DFT results

Task: estimate the r²SCAN+rVV10 result for AsMoTe (P63/mmc).
Answer: unit cell volume 266.8 Å³ and number of formula units Z 4

Task: estimate the hybrid DFT (HSE06) result for Cu2Ir2Ni (R-3m).
Answer: unit cell volume (hexagonal axes, 15 atoms) 194.8 Å³ and volume per atom 12.98 Å³

Task: estimate the DFT (r2SCAN) result for Ni4Pd13Sn3 (Imma).
Answer: unit cell volume 1186 Å³ and number of atoms in the cell 80

Task: estimate the BEEF-vdW result for S3Se2TeZn6 (P-4m2).
Answer: unit cell volume 278.0 Å³ and number of formula units Z 1